SrBe2H6 in C2/m, no. 12
functional: r²SCAN+SOC
valence spin splitting: 0.00 meV
valence spin splitting coefficient α: 0.00 eV Å
conduction spin splitting: 0.00 meV
conduction spin splitting coefficient α: 0.00 eV Å

Hf2ON2 in P1
functional: r²SCAN+SOC
valence spin splitting: 19 meV
conduction spin splitting: 0.00 meV
conduction spin splitting coefficient α: 0.08 eV Å

MgNiO3 in R-3, no. 148
functional: r²SCAN+SOC
valence spin splitting: 0.00 meV
valence spin splitting coefficient α: 0.00 eV Å
conduction spin splitting: 0.00 meV
conduction spin splitting coefficient α: 0.00 eV Å

C6H8Cl2N2Pd in P2/c, no. 13
functional: r²SCAN+SOC
valence spin splitting: 0.00 meV
valence spin splitting coefficient α: 0.00 eV Å
conduction spin splitting: 0.00 meV
conduction spin splitting coefficient α: 0.00 eV Å